At the r2SCAN+rVV10 level, As$_2$HgK$_4$ (space group R$\bar{3}$m, rhombohedral) shows an elastic modulus c$_{11}$ of 30.7 GPa, an elastic modulus c$_{12}$ of 10.5 GPa, an elastic modulus c$_{13}$ of 8.3 GPa, an elastic modulus c$_{33}$ of 43.6 GPa, an elastic modulus c$_{44}$ of 4.9 GPa and an elastic modulus c$_{14}$ of -1.0 GPa. According to r2SCAN meta-GGA, AsNbO$_6$Sr (space group P312, trigonal) has an elastic modulus c$_{11}$ of 247 GPa, an elastic modulus c$_{12}$ of 128 GPa, an elastic modulus c$_{13}$ of 56.7 GPa, an elastic modulus c$_{33}$ of 117 GPa, an elastic modulus c$_{44}$ of 41.5 GPa and an elastic modulus c$_{15}$ of 20.0 GPa. According to r2SCAN+U, Mn$_2$O$_{14}$P$_4$Si (space group C2/c, monoclinic) has an elastic modulus c$_{11}$ of 133 GPa, an elastic modulus c$_{12}$ of 39.5 GPa, an elastic modulus c$_{13}$ of 40.0 GPa, an elastic modulus c$_{22}$ of 87.5 GPa, an elastic modulus c$_{23}$ of 29.2 GPa and an elastic modulus c$_{33}$ of 126 GPa. At the r2SCAN+rVV10 level, BSe2 (space group P21/c) shows an elastic modulus c$_{46}$ of 1.4 GPa. At the r2SCAN meta-GGA level, CLa$_2$P$_2$Ru$_2$ (space group C2/m, monoclinic) shows an elastic modulus c$_{46}$ of 0.9 GPa. According to r2SCAN meta-GGA, Au$_3$In$_2$Sn$_2$ (space group C2/m, monoclinic) has an elastic modulus c$_{44}$ of 11.0 GPa, an elastic modulus c$_{55}$ of 24.4 GPa, an elastic modulus c$_{66}$ of 13.3 GPa, an elastic modulus c$_{15}$ of -0.2 GPa, an elastic modulus c$_{25}$ of 11.2 GPa and an elastic modulus c$_{35}$ of -13.3 GPa. At the r2SCAN meta-GGA level, CdO$_{11}$P$_4$ (space group P$\bar{1}$, triclinic) shows an elastic modulus c$_{24}$ of 2.7 GPa, an elastic modulus c$_{25}$ of 3.4 GPa, an elastic modulus c$_{26}$ of -2.5 GPa, an elastic modulus c$_{34}$ of 6.8 GPa, an elastic modulus c$_{35}$ of 7.8 GPa and an elastic modulus c$_{36}$ of 2.1 GPa. According to r2SCAN+rVV10, CI$_{12}$Sc$_7$ (space group R3, rhombohedral) has an elastic modulus c$_{11}$ of 42.5 GPa, an elastic modulus c$_{12}$ of 10.5 GPa, an elastic modulus c$_{13}$ of 9.6 GPa, an elastic modulus c$_{33}$ of 53.8 GPa, an elastic modulus c$_{44}$ of 15.9 GPa and an elastic modulus c$_{14}$ of -2.9 GPa. According to r2SCAN meta-GGA, CSi$_2$Y$_4$ (space group C2/m, monoclinic) has an elastic modulus c$_{46}$ of 0.3 GPa. According to r2SCAN+U, AgCrCuF$_6$ (space group C2/c, monoclinic) has an elastic modulus c$_{44}$ of 16.2 GPa, an elastic modulus c$_{55}$ of 15.6 GPa, an elastic modulus c$_{66}$ of 19.0 GPa, an elastic modulus c$_{15}$ of 5.1 GPa, an elastic modulus c$_{25}$ of -7.7 GPa and an elastic modulus c$_{35}$ of -0.5 GPa. At the r2SCAN meta-GGA level, AlGa$_{14}$Zn (space group P4/mmm, tetragonal) (remark: elastically unstable) shows an elastic modulus c$_{11}$ of 64.0 GPa, an elastic modulus c$_{12}$ of 59.2 GPa, an elastic modulus c$_{13}$ of 54.0 GPa, an elastic modulus c$_{33}$ of 63.3 GPa, an elastic modulus c$_{44}$ of -4.1 GPa and an elastic modulus c$_{66}$ of 16.2 GPa. According to r2SCAN meta-GGA, SrZn2Sn2 (space group C2/m) has an elastic modulus c$_{11}$ of 83.2 GPa, an elastic modulus c$_{12}$ of 31.2 GPa, an elastic modulus c$_{13}$ of 33.7 GPa, an elastic modulus c$_{22}$ of 116 GPa, an elastic modulus c$_{23}$ of 24.9 GPa and an elastic modulus c$_{33}$ of 93.0 GPa. According to r2SCAN meta-GGA, Cu$_2$GaZr (space group Fm$\bar{3}$m, cubic) has an elastic modulus c$_{11}$ of 178 GPa, an elastic modulus c$_{12}$ of 124 GPa and an elastic modulus c$_{44}$ of 61.6 GPa. According to r2SCAN meta-GGA, D023 Al$_3$Hf has an elastic modulus c$_{11}$ of 224 GPa, an elastic modulus c$_{12}$ of 72.2 GPa, an elastic modulus c$_{13}$ of 54.4 GPa, an elastic modulus c$_{33}$ of 219 GPa, an elastic modulus c$_{44}$ of 91.3 GPa and an elastic modulus c$_{66}$ of 111 GPa. At the r2SCAN meta-GGA level, α′-Ga$_2$S$_3$ (space group Cc, monoclinic) shows an elastic modulus c$_{44}$ of 26.1 GPa, an elastic modulus c$_{55}$ of 24.8 GPa, an elastic modulus c$_{66}$ of 28.8 GPa, an elastic modulus c$_{15}$ of 8.8 GPa, an elastic modulus c$_{25}$ of -10.4 GPa and an elastic modulus c$_{35}$ of -4.0 GPa. At the r2SCAN+rVV10 level, C$_{18}$H$_{36}$La$_2$O$_{18}$S$_6$ (space group P$\bar{1}$, triclinic) shows an elastic modulus c$_{44}$ of 17.3 GPa, an elastic modulus c$_{55}$ of 6.5 GPa, an elastic modulus c$_{66}$ of 11.3 GPa, an elastic modulus c$_{14}$ of 2.7 GPa, an elastic modulus c$_{15}$ of -1.2 GPa and an elastic modulus c$_{16}$ of -2.0 GPa.